Compound & Symmetry & Case & Method & Remark & Result \\
\hline
LaSnOS2 & P4/nmm & - & r²SCAN & - & principal component of the electric field gradient at the oxygen site 1.36 ×10²¹ V/m²; quadrupole asymmetry parameter for oxygen 0.00; magnitude of the O quadrupole coupling constant 0.841 MHz; highest zero-field quadrupole resonance frequency of the O nuclei 0.252 MHz \\
Mg1 Sr5 & R32 & zirconium atom occupying a strontium lattice site (ZrSr) (next to 3 Mg and 9 Sr), 1 in 20 & r²SCAN & - & electronic density of states near the Fermi level (within about 0.4 eV) 1.266 states/eV per atom \\
amorphous In₂O₃-ZnO (molar ratio 51.5:48.5) & - & - & r2SCAN+rVV10 & a learned potential made the glass & minimum thermal conductivity κ_min at 300 K from the Cahill model 0.90 W/m-K; Cahill–Pohl κ_min(T → ∞) 1.0 W/m-K; vL 5.00 km/s; transverse speed of sound 2.47 km/s \\
Ba1 O8 Si2 U1 & Cmcm & - & r²SCAN & - & effective hole mass parallel to a 4.0 mₑ; b-axis hole effective mass 11 mₑ; hole effective mass along the c axis 18 mₑ \\
tetragonal Cu₂ZnSnSe₄(001)/cubic BaSnO₃(100), lattice match 2 & - & - & r2SCAN+rVV10 & - & work of separation per unit area 1.57 J/m2; shortest interfacial contact distance 2.11 Å; interface dipole 1.16 eV \\
body-centered cubic Nb(100) contact on cubic CaSe(100) & - & - & r2SCAN+rVV10 with HSE06 band edges & this method failed a lab check: a barrier's change between two metals on one substrate & electron injection barrier 0.257 eV; hole injection barrier 2.59 eV \\
Ni4 Sb4 Ti3 & I-42m & - & r²SCAN & - & high-frequency relative permittivity 20.0; ionic permittivity 5.13; refr. index 4.47; birefringence 0.040; below-gap reflectance 0.402; electronic polarizability volume 41.4 Å³ per formula unit \\
Cu2 Ni1 Sc2 & I4/mmm & - & GGA-PBEsol & - & formation enthalpy -0.34 eV per atom \\
Heusler ScNi₂Sn & Fm-3m & Ni 2p core level, reference: NiAl, in space group 221 & r²SCAN & - & core-level binding energy referenced to the Fermi level 852.28 eV; core-level binding energy shift -0.52 eV; ΔBE (initial-state contribution) -0.37 eV; final-state contribution to the CLS -0.15 eV \\
Ba2 Cd1 Sb2 & Cmc2₁ & (021) surface & r2SCAN+rVV10 & may be polar & surface formation energy 0.72 J/m2 \\
Bi2 Mg1 Mn1 O6 & P2₁/c & - & r2SCAN+U & - & single-crystal elastic constant C44 92.0 GPa; single-crystal elastic constant C55 83.2 GPa; single-crystal elastic constant C66 77.1 GPa; single-crystal elastic constant C15 3.6 GPa; single-crystal elastic constant C25 16.5 GPa; single-crystal elastic constant C35 13.1 GPa \\
Ir5 Rh4 V4 & I4/m & - & r²SCAN & - & principal component of the electric field gradient at the vanadium site -0.76 ×10²¹ V/m²; quadrupole asymmetry parameter for vanadium 0.55; magnitude of the V quadrupole coupling constant 0.960 MHz; highest zero-field quadrupole resonance frequency of the V nuclei 0.199 MHz; principal component of the electric field gradient at the rhodium site -2.39 ×10²¹ V/m²; quadrupole asymmetry parameter for rhodium 0.46 \\